Calculated properties

HSE06 hybrid DFT predicts that Cs2Ca2H2Cl3F (Fmmm) has a unit cell volume of 1032 Å³ and a number of formula units Z of 4.
DFT (PBEsol) predicts that CaIn2Te4 (I4/m) has a unit cell volume (Z = 2) of 488.7 Å³.
r2SCAN meta-GGA predicts that Co4Fe7Ga (P4/mmm, no. 123) has a unit cell volume (Z = 1) of 138.4 Å³ and a volume per atom of 11.53 Å³.
MACE-MPA-0 (machine-learned potential) predicts that MoNb2TaV2 (Cmmm, no. 65) has a unit cell volume of 195.1 Å³, a number of formula units Z of 2 and a volume per atom of 16.26 Å³.
WC predicts that NbO4Ru (Cmmm, no. 65) has a unit cell volume of 133.4 Å³ and a number of atoms in the cell of 12.
rigid-ion Morse (force field) predicts that Mg3O4Zn (I4/mmm, no. 139) has a unit cell volume of 150.5 Å³ and a number of formula units Z of 2.
r2SCAN+rVV10 predicts that PrB6 (Pm-3m) has a unit cell volume of 69.85 Å³, a number of atoms in the cell of 7 and a volume per atom of 9.979 Å³.
r2SCAN meta-GGA predicts that low cristobalite (silicon(IV) oxide) has a unit cell volume (12 atoms) of 172.1 Å³.
DFT-LDA gives BaS2Sn (P21/c, no. 14) a unit cell volume of 435.1 Å³ and a number of formula units Z of 4.
r2SCAN meta-GGA gives CdCrIO6 (P312, no. 149) a unit cell volume of 109.4 Å³ and a number of formula units Z of 1.
PET-OMat-S (machine-learned potential) predicts that Be2Se2Te3Zn3 (R3m, no. 160) has a unit cell volume (hexagonal axes) of 735.7 Å³ and a number of atoms in the cell of 30.
HSE12 predicts that B31 nickel monosilicide has a unit cell volume (8 atoms) of 93.64 Å³ and a volume per atom of 11.71 Å³.
DFT (PBEsol) gives Ge2NiRu (P21, no. 4) a unit cell volume of 106.0 Å³ and a number of atoms in the cell of 8.
EAM (force field) predicts that Al4Cu3Pt (P4/mmm, no. 123) (remark: doubtful: it relaxed to a cell whose proportions differ from the given one's by over 8%) has a unit cell volume of 118.1 Å³ and a number of formula units Z of 1.
MACE-MPA-0+D3(BJ) (machine-learned potential) gives rock-salt calcium monosulfide a unit cell volume (8 atoms) of 179.9 Å³ and a volume per atom of 22.49 Å³.
r2SCAN+rVV10 predicts that chromium thiochloride (CrSCl) (Pmmn, no. 59) has a unit cell volume of 119.6 Å³ and a number of formula units Z of 2.
DFT (PBEsol) gives Co3Ga (Fm-3m, no. 225) a unit cell volume of 176.3 Å³ and a number of atoms in the cell of 16.
DFT (PBEsol) predicts that LiNiY (Pmma, no. 51) has a unit cell volume (6 atoms) of 122.0 Å³.
MACE-MPA-0 (machine-learned potential) predicts that Cu2In4LuY (Amm2, no. 38) has a unit cell volume of 342.2 Å³ and a number of formula units Z of 2.
DFT (PBEsol) gives Cd2HgSe4Zn (Amm2, no. 38) a unit cell volume (16 atoms) of 430.0 Å³.
r2SCAN meta-GGA predicts that Cd2S3TeZn2 (Pmmm, no. 47) has a unit cell volume of 164.7 Å³, a number of formula units Z of 1 and a volume per atom of 20.59 Å³.
MACE-MPA-0 (machine-learned potential) gives Y4CNO2 (I4/mmm) a unit cell volume (Z = 2) of 237.2 Å³.
r2SCAN meta-GGA gives tetragonal tungstia (P4/ncc, no. 130) a unit cell volume (16 atoms) of 216.5 Å³.
PET-OMAD-S (machine-learned potential) gives P4Pb3 (P-43m, no. 215) a unit cell volume (Z = 1) of 180.6 Å³ and a volume per atom of 25.80 Å³.
r2SCAN meta-GGA gives CoNiRu2Si4Sr4 (Aem2, no. 39) a unit cell volume (Z = 4) of 1161 Å³ and a volume per atom of 24.19 Å³.
r2SCAN+rVV10 gives orthorhombic potassium sulfocyanide a unit cell volume of 322.9 Å³, a number of formula units Z of 4 and a volume per atom of 20.18 Å³.
PET-OMAD-S (machine-learned potential) gives AgCd2InS4 (Cm, no. 8) a unit cell volume (16 atoms) of 389.1 Å³.
PET-MAD-S 1.6+D3(BJ) (machine-learned potential) predicts that Sn2Mo2S5Se3 (Cm) has a unit cell volume (24 atoms) of 529.9 Å³.
DFT (PBEsol) predicts that AsIn5P3Sb (R3m, no. 160) (remark: doubtful: it relaxed to a cell whose proportions differ from the given one's by over 8%) has a unit cell volume (hexagonal axes, 30 atoms) of 830.5 Å³.
r2SCAN+rVV10 predicts that TlBaCaY(C2O4)4·8H2O (I-4) has a unit cell volume (104 atoms) of 1162 Å³.
MACE-MPA-0 (machine-learned potential) gives epsilon1-Cu3Ge (Pmmn) a unit cell volume (8 atoms) of 102.9 Å³.
r2SCAN+U predicts that F6MnPd2 (Pbcn, no. 60) has a unit cell volume of 485.6 Å³ and a number of atoms in the cell of 36.